orthorhombic B4MnNbTa in Imm2, orthorhombic
functional: r2SCAN + spin-orbit coupling
Mn orbital magnetic moment (spin quantization axis along a): 0.047 Bohr magnetons

AgMn2Se4 in P2/m
functional: r2SCAN + spin-orbit coupling
m_orb(Ag) for M ∥ b: 0.008 Bohr magnetons